Computed values

Task: estimate the HSE06 + SOC result for holes in ScCuGe (P-62m).
Answer: absolute Seebeck coefficient S(T = 600 K) at doping level N = 1e+18 cm⁻³ -20 μV K⁻¹, absolute Seebeck coefficient S(T = 600 K) at doping level N = 1e+19 cm⁻³ -20 μV K⁻¹, absolute Seebeck coefficient S(T = 600 K) at doping level N = 1e+20 cm⁻³ -20 μV K⁻¹ and absolute Seebeck coefficient S(T = 600 K) at doping level N = 1e+21 cm⁻³ 18 μV K⁻¹

Task: estimate the r2SCAN + SOC result for holes in KTl (P63/mmc) (remark: The undoped crystal's own electrons and holes change the coefficient by 10 μV/K or more up to 10²⁰ per cm³ at 300 K, up to 10²⁰ at 600 K and up to 10²⁰ at 900 K, and the second set's often at heavier doping and lower temperature too. Those values, of which some even have their sign reversed, hang on the overlap, and on giving electrons and holes the same relaxation time. r2SCAN can close a real gap).
Answer: absolute Seebeck coefficient S(T = 600 K) at doping level N = 1e+18 cm⁻³ 11 μV K⁻¹, absolute Seebeck coefficient S(T = 600 K) at doping level N = 1e+19 cm⁻³ 22 μV K⁻¹, absolute Seebeck coefficient S(T = 600 K) at doping level N = 1e+20 cm⁻³ 98 μV K⁻¹ and absolute Seebeck coefficient S(T = 600 K) at doping level N = 1e+21 cm⁻³ 79 μV K⁻¹

Q: What does HSE06 + SOC give for holes in LiBr·H2O (Cmcm)?
A: The absolute Seebeck coefficient S(T = 600 K) at doping level N = 1e+18 cm⁻³ is 798 μV K⁻¹, the absolute Seebeck coefficient S(T = 600 K) at doping level N = 1e+19 cm⁻³ is 600 μV K⁻¹, the absolute Seebeck coefficient S(T = 600 K) at doping level N = 1e+20 cm⁻³ is 402 μV K⁻¹ and the absolute Seebeck coefficient S(T = 600 K) at doping level N = 1e+21 cm⁻³ is 212 μV K⁻¹.

Q: What does HSE06 + SOC give for electrons in CaAlH5 (P21/c)?
A: The absolute Seebeck coefficient S(T = 600 K) at doping level N = 1e+18 cm⁻³ is -548 μV K⁻¹, the absolute Seebeck coefficient S(T = 600 K) at doping level N = 1e+19 cm⁻³ is -351 μV K⁻¹ and the absolute Seebeck coefficient S(T = 600 K) at doping level N = 1e+20 cm⁻³ is -166 μV K⁻¹.

Q: What does HSE06 + SOC give for electrons in PN2H (P212121)?
A: The absolute Seebeck coefficient S(T = 600 K) at doping level N = 1e+18 cm⁻³ is -641 μV K⁻¹, the absolute Seebeck coefficient S(T = 600 K) at doping level N = 1e+19 cm⁻³ is -444 μV K⁻¹, the absolute Seebeck coefficient S(T = 600 K) at doping level N = 1e+20 cm⁻³ is -259 μV K⁻¹ and the absolute Seebeck coefficient S(T = 600 K) at doping level N = 1e+21 cm⁻³ is -101 μV K⁻¹.

Task: estimate the HSE06 + SOC result for electrons in GaRhF6 (R-3).
Answer: absolute Seebeck coefficient S(T = 600 K) at doping level N = 1e+18 cm⁻³ -776 μV K⁻¹, absolute Seebeck coefficient S(T = 600 K) at doping level N = 1e+19 cm⁻³ -578 μV K⁻¹, absolute Seebeck coefficient S(T = 600 K) at doping level N = 1e+20 cm⁻³ -380 μV K⁻¹ and absolute Seebeck coefficient S(T = 600 K) at doping level N = 1e+21 cm⁻³ -189 μV K⁻¹

Q: What does HSE06 + SOC give for holes in Bi4V2O11 (P-1)?
A: The absolute Seebeck coefficient S(T = 600 K) at doping level N = 1e+18 cm⁻³ is 733 μV K⁻¹, the absolute Seebeck coefficient S(T = 600 K) at doping level N = 1e+19 cm⁻³ is 534 μV K⁻¹, the absolute Seebeck coefficient S(T = 600 K) at doping level N = 1e+20 cm⁻³ is 337 μV K⁻¹ and the absolute Seebeck coefficient S(T = 600 K) at doping level N = 1e+21 cm⁻³ is 148 μV K⁻¹.

Task: estimate the r2SCAN + SOC result for holes in In7RhGeO8 (F-43m) (remark: The undoped crystal's own electrons and holes change the coefficient by 10 μV/K or more up to 10¹⁹ per cm³ at 900 K, and the second set's often at heavier doping and lower temperature too. Those values hang on the gap, and on giving electrons and holes the same relaxation time. r2SCAN usually makes a gap too narrow. HSE06 gives these bands a gap of 1.66 eV; The holes are so heavy that they may hop rather than move in bands, which the calculation assumes).
Answer: absolute Seebeck coefficient S(T = 600 K) at doping level N = 1e+18 cm⁻³ 876 μV K⁻¹, absolute Seebeck coefficient S(T = 600 K) at doping level N = 1e+19 cm⁻³ 678 μV K⁻¹, absolute Seebeck coefficient S(T = 600 K) at doping level N = 1e+20 cm⁻³ 480 μV K⁻¹ and absolute Seebeck coefficient S(T = 600 K) at doping level N = 1e+21 cm⁻³ 278 μV K⁻¹

Task: estimate the HSE06 + SOC result for electrons in Ba2MgC6O6N6 (R-3).
Answer: absolute Seebeck coefficient S(T = 600 K) at doping level N = 1e+18 cm⁻³ -734 μV K⁻¹, absolute Seebeck coefficient S(T = 600 K) at doping level N = 1e+19 cm⁻³ -536 μV K⁻¹, absolute Seebeck coefficient S(T = 600 K) at doping level N = 1e+20 cm⁻³ -338 μV K⁻¹ and absolute Seebeck coefficient S(T = 600 K) at doping level N = 1e+21 cm⁻³ -150 μV K⁻¹

Q: What does r2SCAN + SOC give for electrons in La2Sn2O7 (Fd-3m)?
A: The absolute Seebeck coefficient S(T = 600 K) at doping level N = 1e+18 cm⁻³ is -453 μV K⁻¹, the absolute Seebeck coefficient S(T = 600 K) at doping level N = 1e+19 cm⁻³ is -259 μV K⁻¹ and the absolute Seebeck coefficient S(T = 600 K) at doping level N = 1e+20 cm⁻³ is -97 μV K⁻¹.

Task: estimate the HSE06 + SOC result for holes in cubic RbCdF3.
Answer: absolute Seebeck coefficient S(T = 600 K) at doping level N = 1e+18 cm⁻³ 751 μV K⁻¹, absolute Seebeck coefficient S(T = 600 K) at doping level N = 1e+19 cm⁻³ 552 μV K⁻¹, absolute Seebeck coefficient S(T = 600 K) at doping level N = 1e+20 cm⁻³ 354 μV K⁻¹ and absolute Seebeck coefficient S(T = 600 K) at doping level N = 1e+21 cm⁻³ 156 μV K⁻¹

Q: What does r2SCAN + SOC give for electrons in Ca2YBiO6 (R3)?
A: The absolute Seebeck coefficient S(T = 600 K) at doping level N = 1e+18 cm⁻³ is -628 μV K⁻¹, the absolute Seebeck coefficient S(T = 600 K) at doping level N = 1e+19 cm⁻³ is -433 μV K⁻¹, the absolute Seebeck coefficient S(T = 600 K) at doping level N = 1e+20 cm⁻³ is -256 μV K⁻¹ and the absolute Seebeck coefficient S(T = 600 K) at doping level N = 1e+21 cm⁻³ is -121 μV K⁻¹.

Task: estimate the r2SCAN + SOC result for holes in Sr3Sc2O6 (I4/mmm).
Answer: absolute Seebeck coefficient S(T = 600 K) at doping level N = 1e+18 cm⁻³ 642 μV K⁻¹, absolute Seebeck coefficient S(T = 600 K) at doping level N = 1e+19 cm⁻³ 444 μV K⁻¹, absolute Seebeck coefficient S(T = 600 K) at doping level N = 1e+20 cm⁻³ 249 μV K⁻¹ and absolute Seebeck coefficient S(T = 600 K) at doping level N = 1e+21 cm⁻³ 98 μV K⁻¹

Q: What does HSE06 + SOC give for electrons in CaAlSiH (P3m1)?
A: The absolute Seebeck coefficient S(T = 600 K) at doping level N = 1e+18 cm⁻³ is -614 μV K⁻¹, the absolute Seebeck coefficient S(T = 600 K) at doping level N = 1e+19 cm⁻³ is -416 μV K⁻¹, the absolute Seebeck coefficient S(T = 600 K) at doping level N = 1e+20 cm⁻³ is -221 μV K⁻¹ and the absolute Seebeck coefficient S(T = 600 K) at doping level N = 1e+21 cm⁻³ is -64 μV K⁻¹.

Task: estimate the HSE06 + SOC result for electrons in 4H-SnSe2 (P63mc).
Answer: absolute Seebeck coefficient S(T = 600 K) at doping level N = 1e+18 cm⁻³ -541 μV K⁻¹, absolute Seebeck coefficient S(T = 600 K) at doping level N = 1e+19 cm⁻³ -344 μV K⁻¹, absolute Seebeck coefficient S(T = 600 K) at doping level N = 1e+20 cm⁻³ -163 μV K⁻¹ and absolute Seebeck coefficient S(T = 600 K) at doping level N = 1e+21 cm⁻³ -54 μV K⁻¹

Q: What does HSE06 + SOC give for holes in CdPo (F-43m)?
A: The absolute Seebeck coefficient S(T = 600 K) at doping level N = 1e+18 cm⁻³ is -45 μV K⁻¹, the absolute Seebeck coefficient S(T = 600 K) at doping level N = 1e+19 cm⁻³ is 53 μV K⁻¹ and the absolute Seebeck coefficient S(T = 600 K) at doping level N = 1e+20 cm⁻³ is 136 μV K⁻¹.

Task: estimate the HSE06 + SOC result for electrons in BaSc2S4 (Pnma).
Answer: absolute Seebeck coefficient S(T = 600 K) at doping level N = 1e+18 cm⁻³ -525 μV K⁻¹, absolute Seebeck coefficient S(T = 600 K) at doping level N = 1e+19 cm⁻³ -329 μV K⁻¹, absolute Seebeck coefficient S(T = 600 K) at doping level N = 1e+20 cm⁻³ -147 μV K⁻¹ and absolute Seebeck coefficient S(T = 600 K) at doping level N = 1e+21 cm⁻³ -39 μV K⁻¹

Task: estimate the r2SCAN + SOC result for holes in Cd(N2H5)2(SO4)2 (P-1).
Answer: absolute Seebeck coefficient S(T = 600 K) at doping level N = 1e+18 cm⁻³ 758 μV K⁻¹, absolute Seebeck coefficient S(T = 600 K) at doping level N = 1e+19 cm⁻³ 560 μV K⁻¹, absolute Seebeck coefficient S(T = 600 K) at doping level N = 1e+20 cm⁻³ 362 μV K⁻¹ and absolute Seebeck coefficient S(T = 600 K) at doping level N = 1e+21 cm⁻³ 170 μV K⁻¹

Task: estimate the HSE06 + SOC result for electrons in YO(NO3) (Pcca) (remark: The electrons are so heavy that they may hop rather than move in bands, which the calculation assumes).
Answer: absolute Seebeck coefficient S(T = 600 K) at doping level N = 1e+18 cm⁻³ -826 μV K⁻¹, absolute Seebeck coefficient S(T = 600 K) at doping level N = 1e+19 cm⁻³ -628 μV K⁻¹, absolute Seebeck coefficient S(T = 600 K) at doping level N = 1e+20 cm⁻³ -429 μV K⁻¹ and absolute Seebeck coefficient S(T = 600 K) at doping level N = 1e+21 cm⁻³ -228 μV K⁻¹

Task: estimate the HSE06 + SOC result for electrons in HfTi3O8 (P-1) (remark: The electrons are so heavy that they may hop rather than move in bands, which the calculation assumes).
Answer: absolute Seebeck coefficient S(T = 600 K) at doping level N = 1e+18 cm⁻³ -822 μV K⁻¹, absolute Seebeck coefficient S(T = 600 K) at doping level N = 1e+19 cm⁻³ -623 μV K⁻¹, absolute Seebeck coefficient S(T = 600 K) at doping level N = 1e+20 cm⁻³ -425 μV K⁻¹ and absolute Seebeck coefficient S(T = 600 K) at doping level N = 1e+21 cm⁻³ -228 μV K⁻¹

Task: estimate the DFT-HSE06 result for holes in TbCuPb (P63mc).
Answer: absolute Seebeck coefficient S(T = 600 K) at doping level N = 1e+18 cm⁻³ -20 μV K⁻¹, absolute Seebeck coefficient S(T = 600 K) at doping level N = 1e+19 cm⁻³ -20 μV K⁻¹, absolute Seebeck coefficient S(T = 600 K) at doping level N = 1e+20 cm⁻³ -19 μV K⁻¹ and absolute Seebeck coefficient S(T = 600 K) at doping level N = 1e+21 cm⁻³ 6 μV K⁻¹

Q: What does HSE06 + SOC give for holes in Ba2SiTe4 (P21/m)?
A: The absolute Seebeck coefficient S(T = 600 K) at doping level N = 1e+18 cm⁻³ is 542 μV K⁻¹, the absolute Seebeck coefficient S(T = 600 K) at doping level N = 1e+19 cm⁻³ is 346 μV K⁻¹, the absolute Seebeck coefficient S(T = 600 K) at doping level N = 1e+20 cm⁻³ is 169 μV K⁻¹ and the absolute Seebeck coefficient S(T = 600 K) at doping level N = 1e+21 cm⁻³ is 52 μV K⁻¹.

Q: What does r2SCAN + SOC give for electrons in SrGe2O5 (P-1)?
A: The absolute Seebeck coefficient S(T = 600 K) at doping level N = 1e+18 cm⁻³ is -449 μV K⁻¹, the absolute Seebeck coefficient S(T = 600 K) at doping level N = 1e+19 cm⁻³ is -255 μV K⁻¹ and the absolute Seebeck coefficient S(T = 600 K) at doping level N = 1e+20 cm⁻³ is -95 μV K⁻¹.

Q: What does HSE06 + SOC give for electrons in CaF2 (Fm-3m)?
A: The absolute Seebeck coefficient S(T = 600 K) at doping level N = 1e+18 cm⁻³ is -508 μV K⁻¹, the absolute Seebeck coefficient S(T = 600 K) at doping level N = 1e+19 cm⁻³ is -312 μV K⁻¹ and the absolute Seebeck coefficient S(T = 600 K) at doping level N = 1e+20 cm⁻³ is -134 μV K⁻¹.

Task: estimate the r2SCAN + SOC result for holes in Ba2SiN2 (Cmce) (remark: The undoped crystal's own electrons and holes change the coefficient by 10 μV/K or more up to 10²⁰ per cm³ at 300 K, up to 10²⁰ at 600 K and up to 10²¹ at 900 K, and the second set's often at heavier doping and lower temperature too. Those values, of which some even have their sign reversed, hang on the overlap, and on giving electrons and holes the same relaxation time. r2SCAN can close a real gap).
Answer: absolute Seebeck coefficient S(T = 600 K) at doping level N = 1e+18 cm⁻³ -4 μV K⁻¹, absolute Seebeck coefficient S(T = 600 K) at doping level N = 1e+19 cm⁻³ -1 μV K⁻¹, absolute Seebeck coefficient S(T = 600 K) at doping level N = 1e+20 cm⁻³ 25 μV K⁻¹ and absolute Seebeck coefficient S(T = 600 K) at doping level N = 1e+21 cm⁻³ 27 μV K⁻¹

Q: What does HSE06 + SOC give for electrons in SrAl2Si2 (P-3m1)?
A: The absolute Seebeck coefficient S(T = 600 K) at doping level N = 1e+18 cm⁻³ is -62 μV K⁻¹, the absolute Seebeck coefficient S(T = 600 K) at doping level N = 1e+19 cm⁻³ is -68 μV K⁻¹, the absolute Seebeck coefficient S(T = 600 K) at doping level N = 1e+20 cm⁻³ is -104 μV K⁻¹ and the absolute Seebeck coefficient S(T = 600 K) at doping level N = 1e+21 cm⁻³ is -53 μV K⁻¹.

Task: estimate the r2SCAN + SOC result for holes in double perovskite Ba2HoSbO6.
Answer: absolute Seebeck coefficient S(T = 600 K) at doping level N = 1e+18 cm⁻³ 817 μV K⁻¹, absolute Seebeck coefficient S(T = 600 K) at doping level N = 1e+19 cm⁻³ 618 μV K⁻¹, absolute Seebeck coefficient S(T = 600 K) at doping level N = 1e+20 cm⁻³ 420 μV K⁻¹ and absolute Seebeck coefficient S(T = 600 K) at doping level N = 1e+21 cm⁻³ 223 μV K⁻¹

Task: estimate the HSE06 + SOC result for holes in Ag3SbS4 (I-42m).
Answer: absolute Seebeck coefficient S(T = 600 K) at doping level N = 1e+18 cm⁻³ 721 μV K⁻¹, absolute Seebeck coefficient S(T = 600 K) at doping level N = 1e+19 cm⁻³ 523 μV K⁻¹, absolute Seebeck coefficient S(T = 600 K) at doping level N = 1e+20 cm⁻³ 328 μV K⁻¹ and absolute Seebeck coefficient S(T = 600 K) at doping level N = 1e+21 cm⁻³ 150 μV K⁻¹

Q: What does HSE06 + SOC give for electrons in BaLaCuSe2S (Cmcm)?
A: The absolute Seebeck coefficient S(T = 600 K) at doping level N = 1e+18 cm⁻³ is -504 μV K⁻¹, the absolute Seebeck coefficient S(T = 600 K) at doping level N = 1e+19 cm⁻³ is -308 μV K⁻¹ and the absolute Seebeck coefficient S(T = 600 K) at doping level N = 1e+20 cm⁻³ is -131 μV K⁻¹.

Task: estimate the HSE06 + SOC result for electrons in Na2UW2O10 (P-1) (remark: The electrons are so heavy that they may hop rather than move in bands, which the calculation assumes).
Answer: absolute Seebeck coefficient S(T = 600 K) at doping level N = 1e+18 cm⁻³ -795 μV K⁻¹, absolute Seebeck coefficient S(T = 600 K) at doping level N = 1e+19 cm⁻³ -596 μV K⁻¹, absolute Seebeck coefficient S(T = 600 K) at doping level N = 1e+20 cm⁻³ -397 μV K⁻¹ and absolute Seebeck coefficient S(T = 600 K) at doping level N = 1e+21 cm⁻³ -193 μV K⁻¹

Q: What does r2SCAN + SOC give for electrons in BaO2 (C2/c)?
A: The absolute Seebeck coefficient S(T = 600 K) at doping level N = 1e+18 cm⁻³ is -631 μV K⁻¹, the absolute Seebeck coefficient S(T = 600 K) at doping level N = 1e+19 cm⁻³ is -434 μV K⁻¹, the absolute Seebeck coefficient S(T = 600 K) at doping level N = 1e+20 cm⁻³ is -242 μV K⁻¹ and the absolute Seebeck coefficient S(T = 600 K) at doping level N = 1e+21 cm⁻³ is -97 μV K⁻¹.

Q: What does r2SCAN + SOC give for holes in WAl5 (P6322) (remark: The undoped crystal's own electrons and holes change the coefficient by 10 μV/K or more up to 10²¹ per cm³ at 300 K, up to 10²¹ at 600 K and up to 10²¹ at 900 K, and the second set's often at heavier doping and lower temperature too. Those values, of which some even have their sign reversed, hang on the overlap, and on giving electrons and holes the same relaxation time. HSE06 gives these bands no gap)?
A: The absolute Seebeck coefficient S(T = 600 K) at doping level N = 1e+18 cm⁻³ is -3 μV K⁻¹, the absolute Seebeck coefficient S(T = 600 K) at doping level N = 1e+19 cm⁻³ is -3 μV K⁻¹ and the absolute Seebeck coefficient S(T = 600 K) at doping level N = 1e+20 cm⁻³ is -3 μV K⁻¹.